ordered V3W0.5Mo0.5 (space group P4/mmm); DFT (r2SCAN); net moment: 0.00 μB/atom
NaAg3NiPdO6 (space group R3c); DFT (r2SCAN); net moment: 0.00 μB/atom
AgCuAl2Te4 (space group I-4); hybrid DFT (HSE06); net moment: 0.00 μB/atom
Ta4Fe3 (space group P6/mmm); AM05; net moment: 0.60 μB/atom
Na2U2O7 (space group C2/m); r2SCAN+rVV10; net moment: 0.00 μB/atom
RuTaO4 (space group I41md); N12-SX; net moment: 0.17 μB/atom
FeAl4O7 (space group Cmcm); r2SCAN+U; net moment: 0.00 μB/atom
MgPd6Cu2 (space group P42/mnm); DFT (r2SCAN); net moment: 0.00 μB/atom
CoNiCu2 (space group Imm2); DFT-LDA; net moment: 0.45 μB/atom
ordered InSb0.5P0.5 (space group I-42d); hybrid DFT (HSE06); net moment: 0.00 μB/atom
La2MnNi3Sb4 (space group P-4m2); DFT (r2SCAN); net moment: 0.00 μB/atom
Ni3Sn(PO4)4 (space group Pm); DFT (r2SCAN); net moment: 0.00 μB/atom
NaReO4 (space group P21/c); r2SCAN+rVV10; net moment: 0.00 μB/atom
ordered Mg0.8Cd0.2S (space group P3m1); DFT (r2SCAN); net moment: 0.00 μB/atom
K3Re2OBr10 (space group I422); r2SCAN+rVV10; net moment: 0.00 μB/atom
matlockite-type BaIF (space group P4/nmm); hybrid DFT (HSE06); net moment: 0.00 μB/atom
MnPd9Au2 (space group P4/mmm); PBEsol+SOC; net moment: 0.43 μB/atom
CsOsF6 (space group R-3), -3% uniaxial strain along [1-100]; vdW-DF-cx; net moment: 0.38 μB/atom
FeZr(PO4)3 (space group Pna21); r2SCAN+U; net moment: 0.00 μB/atom
MnInO(AsO4) (space group P1); r2SCAN+U+rVV10; net moment: 0.00 μB/atom
WIrCo2 (space group Cmcm), (010) surface, 8.9 Å film; DFT (r2SCAN); net moment: 0.60 μB/atom
Cs2Ni3VF12 (space group R-3m); r2SCAN+U; net moment: 0.17 μB/atom
Sr2MnRh4Sb3 (space group P-4m2); DFT (r2SCAN); net moment: 0.00 μB/atom
Sc2Co3Ge4 (space group Cmce); DFT (r2SCAN); net moment: 0.00 μB/atom